With rigid-ion Morse (force field), we obtain for ilmenite-type ZnSiO<sub>3</sub> a cell volume (hexagonal axes) of 272.1 Å³, a number of atoms in the cell of 30 and a volume per atom of 9.069 Å³.
With GGA-PBEsol, we obtain for Ga<sub>2</sub>Al<sub>3</sub>N<sub>5</sub> (I4/mmm) a cell volume of 175.0 Å³ and a number of atoms in the cell of 20.
With r²SCAN, we obtain for BaSr3PBr5 (Imm2) a cell volume of 706.6 Å³ and a number of formula units Z of 2.
Calculations on AlRhH6 (R-3m) with r²SCAN yield a cell volume (hexagonal axes, 24 atoms) of 161.0 Å³.
Calculations on WC (P4/nmm) with MACE-MPA-0 (machine-learned potential) yield a cell volume (4 atoms) of 41.64 Å³.
Calculations on Sr2AuP (R-3m) with PBEsol+D3(BJ) yield a cell volume (hexagonal axes, Z = 3) of 343.6 Å³.
With PET-OMAD-S (machine-learned potential), we obtain for Pd<sub>3</sub>Mg (Fmmm) a cell volume of 239.1 Å³, a number of atoms in the cell of 16 and a volume per atom of 14.94 Å³.
Calculations on LiF·2H2O (P42/m) with r2SCAN+rVV10 yield a cell volume (Z = 4) of 283.8 Å³.